Calculated properties

| Crystal | Symmetry | Method | Remark | Result |
|---|---|---|---|---|
| Ag15Gd4In5 | R3m | r²SCAN | the magnetic order is undecided | magnetic moment 29.49 μB/formula unit |
| Na3PbSe | R-3m | r2SCAN+rVV10 | - | magnetic moment per formula unit 0.00 μB |